Computed values

RhScO3 (Cmcm, orthorhombic) by r2SCAN meta-GGA → electron density of states mass 1.2 m_e, effective density of conduction states at 300 K 3.2e+19 per cm³, distance to the next conduction band 0.48 eV, hole mass 3.5 m_e, hole density of states mass 5.6 m_e, effective density of valence states at 300 K 3.3e+20 per cm³
Al5RuMn4 (P4/m, tetragonal) by r2SCAN meta-GGA → net moment 0.0 μB per atom
Rh4ZrMgSc2 (R-3m, rhombohedral) by r2SCAN meta-GGA → wavelength (dip in reflectance) 460 nm, reflectance (dip in reflectance) 36 %
Sc2MoO6 (P42/mnm) by r2SCAN meta-GGA → rms displacement at 298 K (Sc, c) 0.063 Å, rms displacement at 298 K (Sc, perpendicular to c) 0.087 Å, rms displacement at 298 K (Mo, c) 0.056 Å, rms displacement at 298 K (Mo, perpendicular to c) 0.074 Å, rms displacement at 298 K (O, c) 0.072 Å, rms displacement at 298 K (O, perpendicular to c) 0.081 Å
SnCdPb2S4 (P4/mmm, tetragonal) by DFT (PBEsol) → volume 24 Å³ per atom
RhY6Te2 (P-62m, hexagonal) by r²SCAN+rVV10 → states at the Fermi level per eV per atom of its element (Y 4d) 0.93, states at the Fermi level per eV per atom of its element (Rh 4d) 0.35, states at the Fermi level per eV per atom of its element (Te 5s) 0.009, states at the Fermi level per eV per atom of its element (Te 5p) 0.056
FeHfGe (P-62m, hexagonal) by r2SCAN meta-GGA (remark: without LO-TO splitting) → top optical phonon 270 cm⁻¹
AuCu3-type In3Y (Pm-3m, cubic) by r2SCAN meta-GGA → plasma energy 6.6 eV, root mean square Fermi speed 0.88 ×10⁶ m/s, states of both spins at Fermi level 0.52 per eV per atom, electron phonon coupling lambda 0.51, transport electron phonon coupling 0.51, phonon energy below which half of the transport coupling lies 12 meV
AuLa (Cmcm, orthorhombic) by r2SCAN meta-GGA → shear modulus 17.8 GPa, Young's modulus 49.3 GPa, Poisson ratio 0.38, density 10.1 g/cm³, hydrostatic bulk modulus 70.2 GPa, universal anisotropy index 1.9
In3Au10Ca4 (Cmce, orthorhombic) by r2SCAN meta-GGA → absorption of a small sphere in water (400 to 700 nm) 21 μm²/μm³, absorption of a small sphere in water (700 to 1350 nm) 3.0 μm²/μm³
Mg6GeO8 (Fm-3m, cubic), -0.8% (001) biaxial strain by r2SCAN meta-GGA → computed band gap 5.2 eV
InTmBa2Se5 (Cmc21, orthorhombic) by r²SCAN+rVV10 and r²SCAN → electron Frohlich coupling 1.15, electron polaron binding 25 meV, electron polaron mass 0.31 m_e, hole Frohlich coupling 2.14, hole polaron binding 47 meV, hole polaron mass 1.4 m_e
GaBa2Se4 (P21/c, monoclinic) by r²SCAN+rVV10 → net moment 0.0 μB per atom
NaBa4Am3O12 (Im-3m) by r2SCAN meta-GGA → net moment 0.0 μB per atom
NbGaBa2O6 (Fm-3m, cubic), Nb-site vanadium by r²SCAN with HSE06 band edges (remark: further charges may be stable) → emission width at 300 K (hole capture at charge -1) 0.61 eV
Sb3InTe6 (R3m, rhombohedral) by r²SCAN+D3(BJ) → volume 32 Å³ per atom
La2OS2 (Ibam, orthorhombic) by r2SCAN meta-GGA → distance to the next valence band 0.00 eV
Au3Mg4Ge (P4/mmm, tetragonal) by r2SCAN meta-GGA → elastic constant (C11) 102 GPa, elastic constant (C12) 70.1 GPa, elastic constant (C13) 73.1 GPa, elastic constant (C33) 93.5 GPa, elastic constant (C44) 36.3 GPa, elastic constant (C66) 42.1 GPa
amorphous W78Ti22 by r2SCAN meta-GGA (remark: a learned potential made the glass; some cells are partly ordered; this method failed its lab check) → total thermal conductivity (600 K) 10.8 W/(m K)
ScNaFr2Cl6 (Fm-3m, cubic) by HSE06 hybrid DFT → computed least direct gap 5.56 eV, computed band gap with spin-orbit coupling 5.53 eV, computed least direct gap with spin-orbit coupling 5.53 eV
RuSn2 (I4/mcm) by HSE06 hybrid DFT → bulk modulus 141 GPa
AuNiCs2O4 (Fdd2, orthorhombic) by r²SCAN+U+rVV10 → volume 24 Å³ per atom
Zn2Hg2MgS5 (C2221, orthorhombic) by revPBE0 → computed smallest direct gap 2.471 eV
La5As4Te (C2/m) by r²SCAN+rVV10 → elastic constant (C46) -16.6 GPa
beta-Si3N4, B–Si defect pair (BSi–SiN) by HSE06 hybrid DFT (remark: B_Si–Si_N(0) can rearrange into a lower defect; B_Si–Si_N can rearrange into a lower defect) → net spin moment (charge 0) 0 μB
AlCo2Lu2 (Immm, orthorhombic) by r2SCAN meta-GGA → energy of formation -0.3 eV per atom
Ni9PdHf2 (P4/mmm, tetragonal), neutral Pd vacancy (VPd), 48-atom cell, chemical potentials of the pure elements by r2SCAN meta-GGA → defect formation energy 1.4 eV
tetragonal Nb2Bi2PbO9 by r2SCAN meta-GGA → mean Bader charge (Pb) 1.47 e, mean Bader charge (Bi) 1.99 e, mean Bader charge (Nb) 2.88 e, mean Bader charge (O) -1.25 e
ZrRh2 (P63/mmc) by r2SCAN meta-GGA (remark: metallic, and in good metals electrons carry most of the heat) → electronic thermal conductivity by Wiedemann Franz at 300 K 26 W/(m K), bulk over shear modulus 3.49, longitudinal sound speed 5.24 km/s, transverse sound speed 2.39 km/s, mean sound speed 2.69 km/s, Debye temperature 317 K, minimum lattice thermal conductivity 0.88 W/(m K)
Al3Cu3ZrSc2 (Amm2, orthorhombic) by r2SCAN meta-GGA → permittivity at 633 nm (ε1) -0.05, permittivity at 633 nm (ε2) 22
CuSr2LiAs2 (P-6m2, hexagonal) by HSE06 hybrid DFT → computed smallest direct gap 1.251 eV, hole mass (harmonic mean over directions) 0.173 m_e
SnK2Br4 (C2/m, monoclinic) by rev-vdW-DF2 (remark: doubtful: it relaxed to a cell whose proportions differ from the given one's by over 8%) → lowest optical phonon at the zone centre (negative if imaginary) 34.94 cm⁻¹